Compound & Symmetry & Case & Theory & Result \\
\hline
monoclinic La$_8$Cu$_7$O$_{19}$ & C2/c & neutral missing O atom, site 8f at 0.05 0.47 0.97, O-rich & r²SCAN & E$_f$ (unrelaxed) 3.29 eV; ΔM$_{net}$ 2 Bohr magnetons \\
hexagonal Zr$_5$GeSb$_3$ & P6$_3$/mcm & neutral missing Zr atom, site 4d at 1/3 2/3 0, Zr-rich & r²SCAN & E$_f$ (unrelaxed) 1.79 eV; ΔM$_{net}$ 0.0 Bohr magnetons \\
AgPdZr2F11 & C2/m & neutral Zr vacancy, Zr-rich & r²SCAN & E$_f$ (unrelaxed) 20.93 eV \\
Y5Si3 & P63/mcm & neutral Si vacancy, Si-rich & r²SCAN & E$_f$ (unrelaxed) 3.33 eV \\
Nb5Ru4Si4 & I4/m & neutral Si vacancy, Si-rich & r²SCAN & E$_f$ (unrelaxed) 4.10 eV; ΔM$_{net}$ 0.0 Bohr magnetons \\
cubic ZrCu$_4$Ag & F-43m & neutral missing Cu atom, Cu-rich & r²SCAN & E$_f$ (unrelaxed) 1.27 eV; ΔM$_{net}$ 0.0 Bohr magnetons \\
trigonal CaMgZnF$_6$ & P-31c & neutral missing Zn atom, Zn-rich & r²SCAN & E$_f$ (unrelaxed) 10.33 eV \\
NbPtSi & Pnma & neutral Si vacancy, Si-rich & r²SCAN & E$_f$ (unrelaxed) 2.57 eV; ΔM$_{net}$ 0.0 Bohr magnetons \\
Ruddlesden-Popper barium orthostannate & - & neutral missing Sn atom, Sn-rich & r²SCAN & E$_f$ (unrelaxed) 12.09 eV \\
orthorhombic SrO$_2$ (strontium peroxide) & Pnma & neutral missing O atom, site 4c at 0.38 0.25 0.91, O-rich & r²SCAN & E$_f$ (unrelaxed) 1.33 eV; ΔM$_{net}$ 0.0 Bohr magnetons \\
hexagonal antiperovskite Ba$_3$SbN & P6$_3$/mmc & neutral missing Sb atom, Sb-rich & r2SCAN+rVV10 & E$_f$ (unrelaxed) 4.47 eV \\
monoclinic KNO$_2$ (potassium nitrite) & Cm & neutral missing N atom, N-rich & r²SCAN & E$_f$ (unrelaxed) 4.49 eV; ΔM$_{net}$ 1 Bohr magnetons \\